Calculated properties

compound & space group & method & refractive index at long wavelengths & electronic permittivity & refractive index at 589 nm & birefringence at long wavelengths & birefringence at 589 nm & onset of direct absorption at 1 per μm [eV] \\
\hline
SrCa$_{7}$Mn$_{7}$TiO$_{24}$ & R3m & r²SCAN+U shifted to the HSE06 gap & 2.49 & 6.22 & 2.75 & 0.001 & 0.002 & 2.58 \\